DFT results

- cubic PbTiO3 [Pm-3m]: derived from r²SCAN and from AFQMC on cohesion (with the RPA's size correction) cohesive energy by AFQMC per volume 0.4626 eV/Å³